Computed values

| formula | space group | case | theory | result |
|---|---|---|---|---|
| Au2SiS3 | Cmce, no. 64 | - | DFT-HSE06 | calculated energy band gap 2.83 eV |
| (11-20)-oriented HfZrSbAs surface | P-6m2, no. 187 | thickness t = 9.7 Å | DFT-PBEsol | surface energy 1.62 J m⁻² |